Computed values

## Cs₂Rb₂CdP₂ [No. 166]
SCAN+rVV10 results
volume of the conventional unit cell (hexagonal axes, 21 atoms): 884.4 Å³

## Y₃BiS₆ [No. 11]
r2SCAN+rVV10 results
volume of the conventional unit cell (Z = 2): 473.8 Å³

## Ra₃SrN₂F₂ [No. 8]
r2SCAN meta-GGA results
unit cell volume: 377.4 Å³
number of atoms in the cell: 16

## InAl₂ [No. 164]
DFT (PBEsol) results
cell volume (3 atoms): 58.73 Å³

## perovskite-type Mn4C [Pm-3m]
DFT (PBEsol) results
remark: doubtful
cell volume V: 51.51 Å³
number of formula units Z: 1

## NiAs-type barium monoxide [No. 194]
rigid-ion Morse (force field) results
cell volume: 83.54 Å³
number of formula units Z: 2
volume per atom: 20.89 Å³

## SnAgSb [P4/nmm]
PET-OMat-S (machine-learned potential) results
cell volume V: 157.8 Å³
number of atoms in the cell: 6

## Rb₃Ac₃HfO₈ [No. 166]
r2SCAN meta-GGA results
volume of the conventional unit cell (hexagonal axes): 945.0 Å³
number of atoms in the cell: 45

## Sc₃Pt₃Al₂Si [No. 189]
r2SCAN meta-GGA results
cell volume V: 151.7 Å³
number of formula units Z: 1
volume per atom: 16.85 Å³

## FeIr₂Al₃ [No. 123]
DFT (PBEsol) results
cell volume V: 76.26 Å³
number of atoms in the cell: 6

## Sr3As11P3 [P21]
r2SCAN+rVV10 results
cell volume V (34 atoms): 863.3 Å³

## LaIn₂Sn [No. 123]
PET-MAD-S 1.6 (machine-learned potential) results
volume of the unit cell: 106.6 Å³
number of atoms in the cell: 4
volume per atom: 26.66 Å³

## Mg₂Pb₄S₅Se [No. 25]
HSE06 hybrid DFT results
unit cell volume (12 atoms): 290.5 Å³

## Ti₄Nb₅Re [No. 83]
r2SCAN meta-GGA results
conventional cell volume (10 atoms): 171.5 Å³

## YNi₂Al₃ [No. 191]
DFT (PBE) results
conventional cell volume: 286.0 Å³
number of formula units Z: 3

## HfZrNbN3 [I4mm]
r2SCAN meta-GGA results
unit cell volume (Z = 2): 138.8 Å³

## Ir₃Al₄ [No. 166]
r2SCAN meta-GGA results
volume of the unit cell (hexagonal axes): 310.8 Å³
number of formula units Z: 3

## K₂NiRh₂O₆ [No. 12]
r2SCAN+U results
unit cell volume (Z = 2): 292.2 Å³
volume per atom: 13.28 Å³

## fluorine [No. 166]
rVV10 results
remark: doubtful: two programs disagree under rVV10
cell volume V (hexagonal axes, 6 atoms): 79.79 Å³

## rock-salt zirconium monocarbide
r2SCAN meta-GGA results
volume of the unit cell (8 atoms): 104.6 Å³
volume per atom: 13.07 Å³

## K₃Cu₅Se₅ [No. 20]
r2SCAN+rVV10 results
unit cell volume (Z = 4): 1428 Å³

## magnesium azide [No. 10]
r2SCAN meta-GGA results
volume of the unit cell: 107.1 Å³
number of atoms in the cell: 7
volume per atom: 15.30 Å³

## lime (calcia)
r2SCAN+rVV10 results
volume of the unit cell: 109.2 Å³
number of atoms in the cell: 8
volume per atom: 13.65 Å³

## zinc-blende CdS [F-43m]
revPBE+D3(BJ) results
cell volume: 199.8 Å³
number of formula units Z: 4